[PET-OMat-S (machine-learned potential)] rhombohedral ordered AlAs0.5P0.5 (R3m, No. 160): volume of the unit cell (hexagonal axes) = 532.0 Å³, number of atoms in the cell = 24
[HSE06] orthorhombic CdHg2S3 (Imm2, No. 44): volume of the unit cell = 309.7 Å³, number of formula units Z = 2